Simulation summary

In2GaAs2Sb in P3m1 by DFT-PBEsol → calculated VBM–CBM gap 0.00 eV
RbVF3 in P6_3/mmc, #194 by r²SCAN+rVV10 → calculated VBM–CBM gap 2.53 eV
Li4TeO5 in I4/m by r²SCANh → calculated VBM–CBM gap 4.49 eV
B2NP in P-4m2, +4.5% uniaxial strain along [001], other dimensions held by optB88-vdW → calculated VBM–CBM gap 0.87 eV
Ga5AlP6 in Pm, #6 by GW (G0W0 from PBE) → calculated VBM–CBM gap 2.14 eV
wurtzite AlN, +1% biaxial strain in the (10-10) plane, other dimensions held by HSE06+D3(BJ) → calculated VBM–CBM gap 5.38 eV [measured: unstrained AlN (wurtzite, P63mc): band gap 6.2 eV (300 K, direct)]
KSnI3 in R3c, #161 by r²SCAN+rVV10 → calculated VBM–CBM gap 1.19 eV
zinc-blende ZnSe in F-43m, #216 by HSE06@PBE → calculated VBM–CBM gap 2.37 eV [measured: band gap 2.7 eV (zincblende, 298 K)]